* chalcopyrite lithium gallium telluride: Meep, on r2SCAN with the gap of HSE06 wire-grid polarization extinction ratio (PER) at 365 nm 17.2 dB, transmittance of the wire-grid polarizer at 365 nm 73 %
* Tl2In (Cmmm): Meep, on r2SCAN wire-grid polarization extinction ratio (PER) at 365 nm 21.9 dB, transmittance of the wire-grid polarizer at 365 nm 75 %